Computed values

| Formula | Space group | System | Functional | Result |
|---|---|---|---|---|
| Ta2Al3Si | Fmmm | - | hybrid DFT (HSE06) | formation enthalpy -0.05 eV per atom |
| scheelite lithium holmium fluoride | - | - | DFT (r2SCAN) | density-of-states mass of conduction electrons 0.59 m0; N_c at 300 K 1.1e+19 cm⁻³; energy difference between the first and second conduction bands 0.44 eV; valence-band hole effective mass 10 m0; density of states effective mass of holes 22 m0; valence band effective density of states N_v at 300 K 2.5e+21 cm⁻³ |
| Ti5Ge4 | Pnma | - | DFT (r2SCAN) | phonon cutoff frequency 352 cm-1; average phonon frequency 212 cm-1; Debye temp. (from avg. phonon frequency) 406 K; widest gap in the phonon density of states 0 cm-1; zero-point vibrational energy 39.4 meV/atom; gravimetric heat capacity at constant volume (298 K) 0.386 kJ/(kg K) |
| NaSr3Sb2H (0 1 0) surface | Immm | t_film = 12.2 Å | BEEF-vdW | surface IP 2.81 eV |
| NiGaCm3S7 | P6_3 | - | DFT (r2SCAN) | ΔE_hull 0.0 meV/atom; cohesive energy per atom 4.98 eV per atom; ρ 7.14 g/cm3; net magnetic moment 0.00 μB per formula unit; formation energy with SOC -1.673 eV per atom |
| Ni2PdSn | Cmcm | at the lattice parameters of Ni2AuSn | hybrid DFT (HSE06) | calculated band gap 0.00 eV |
| FePd15Bi4 | P4/mmm | - | DFT (r2SCAN) | saturation magnetisation μ_0M_s 0.14 T; spin polarisation P(E_F) -22 % |
| AgMn3O8 | C2/m | at a temperature of 300 K | r2SCAN+U | median v_g of heat-carrying phonons along the direction of lowest κ 1.5 km s⁻¹; median relaxation time τ of the heat carriers in the most thermally resistive direction 7.1 ps |